DFT results

DFT-r2SCAN predicts that Ni4PtGe (P-6m2) has a unit cell volume of 72.38 Å³ and a number of formula units Z of 1.
DFT-r2SCAN predicts that N-apatite (Gd5Si3O12N) has a cell volume of 538.0 Å³ and a number of formula units Z of 2.
MACE-MPA-0 (machine-learned potential) predicts that NaHg2GaO4 (I-42m) has a conventional cell volume (16 atoms) of 257.6 Å³.
r2SCAN+U gives NiVO3 (Cmcm) a unit-cell volume (20 atoms) of 274.0 Å³.
DFT-PBEsol predicts that Sr2Ca4TeSe4S (C2) has a unit cell volume of 652.6 Å³, a number of atoms in the cell of 24 and a volume per atom of 27.19 Å³.
DFT-r2SCAN gives Zr3IrCoNiAl3 (P-62c) a cell volume V of 292.9 Å³, a number of atoms in the cell of 18 and a volume per atom of 16.27 Å³.
DFT-PBEsol predicts that InPb (Pm-3m) has a volume of the conventional unit cell (2 atoms) of 55.68 Å³ and a volume per atom of 27.84 Å³.
r2SCAN+U gives CuCoF3 (P-1) a volume of the conventional unit cell (Z = 16) of 935.2 Å³.
DFT-PBEsol gives Pb4Zn4S3Te5 (P3m1) a unit cell volume (16 atoms) of 495.6 Å³.
DFT (LDA) gives NiAs-type cobaltous sulfide a unit cell volume (4 atoms) of 46.59 Å³ and a volume per atom of 11.65 Å³.
DFT-r2SCAN predicts that Sc4CuZn (P4/mmm) has a conventional cell volume of 121.2 Å³ and a number of atoms in the cell of 6.
DFT-r2SCAN gives cesium sodium scandium chloride double perovskite (Fm-3m) a conventional cell volume of 1162 Å³ and a number of formula units Z of 4.
r2SCAN+U predicts that CoVCl6 (C2) has a cell volume V of 388.5 Å³ and a number of atoms in the cell of 16.
DFT-PBE predicts that indium monophosphide has a unit-cell volume (8 atoms) of 211.4 Å³ and a volume per atom of 26.43 Å³.
DFT-r2SCAN predicts that SrGeOS (Pbcm) has a volume of the conventional unit cell of 348.6 Å³ and a number of atoms in the cell of 16.
r2SCAN+U+rVV10 predicts that LaAg2MnCl8 (P-1) has a cell volume of 295.3 Å³ and a number of formula units Z of 1.
DFT (LDA) predicts that IrRhPt2 (P3m1) has a unit cell volume (Z = 1) of 57.09 Å³.
r2SCAN+rVV10 gives BaBe2V2O8 (P-3) a cell volume V of 165.0 Å³ and a number of atoms in the cell of 13.
r2SCAN+rVV10 gives C4H12N10O8 (P-1) a cell volume of 306.7 Å³ and a number of formula units Z of 1.
DFT-r2SCAN predicts that chalcopyrite CdSnP2 (I-42d) has a cell volume of 408.2 Å³, a number of atoms in the cell of 16 and a volume per atom of 25.51 Å³.
DFT-PBEsol gives Zr2NbCN2 (P-3m1) a conventional cell volume (6 atoms) of 69.78 Å³ and a volume per atom of 11.63 Å³.
DFT (LDA) predicts that ZrIr2Au (P4/mmm) has a volume of the unit cell of 62.25 Å³ and a number of atoms in the cell of 4.
PET-OMat-S (machine-learned potential) gives Sc4InN5 (I4/m) a unit cell volume of 236.5 Å³, a number of atoms in the cell of 20 and a volume per atom of 11.83 Å³.
SCC-DFTB (tight binding) predicts that carbon (Ia-3) has a volume of the conventional unit cell (16 atoms) of 89.61 Å³.